First-principles data

HSE06+D3 gives triclinic WBS4 (P1) a magnetic moment per atom of 0.00 μB/atom.

vdW-DF-cx predicts that cubic AgCu7 (Fm-3m) has an atomic volume of 12.2 Å^3/atom.

r2SCAN+D3(BJ) gives triclinic ordered NbOI1.5Br0.5 (P1) a me* of 0.93 mₑ.

PBEsol predicts that orthorhombic CaZn2O3 (Immm) has a formation energy of -1.89 eV per atom.

r2SCAN+U gives triclinic K2U3WO12 (P-1) a shortest W–O bond length of 1.91 Å, a shortest U–O bond length of 2.02 Å and a shortest K–O bond length of 2.83 Å.

r2SCAN, for the best-conducting or the mean polarisation predicts that trigonal Mg2TiH6 (P-3m1) (remark: above a zero of ε1 at 1.13 eV that is too damped to count) has an energy ħω_pl of the lowest plasma resonance (highest-conductivity or mean polarisation) of 17.32 eV.

r2SCAN gives orthorhombic Ba2CaPd3O6 (Fmmm) an effective hole mass parallel to a of 2.2 mₑ, a hole eff. mass (c direction) of 4.8 mₑ and a hole effective mass along the b axis of 13 mₑ.

HSE06 + SOC gives holes in trigonal InGeO3 (P-31m) a S (900 K, doping 1e+18 cm⁻³) of 728 uV/K, a S (900 K, doping 1e+19 cm⁻³) of 530 uV/K, a S (900 K, doping 1e+20 cm⁻³) of 334 uV/K and a S (900 K, doping 1e+21 cm⁻³) of 155 uV/K.

r2SCAN gives tetragonal ScHfAg4 (101) (P4/mmm) (slab thickness = 13.0 Å) a surface energy γ of 1.77 J m-2.

r2SCAN+rVV10 predicts that triclinic C16H32Co3N6O16S2 (P-1) has an average Bader charge of N of -1.12 e, an average Bader charge of H of 0.16 e, an average Bader charge of Co of 1.41 e, an average Bader charge of C of 0.66 e, an average Bader charge of O of -1.33 e and an average Bader charge of S of 4.06 e.

r2SCAN+rVV10 with HSE06 band edges gives Ti2GaC(0001)/AlP(110) (remark: this method failed a lab check: a barrier's change between two metals on one substrate) a Schottky barrier height for electrons of 0.42 eV and a Schottky barrier height for holes of 1.85 eV.

r2SCAN predicts that monoclinic Zr2VS4 (C2/m) has an unsigned quadrupole coupling constant (QCC) of V of 2.02 MHz and a highest zero-field quadrupole resonance frequency of the V nuclei of 0.397 MHz.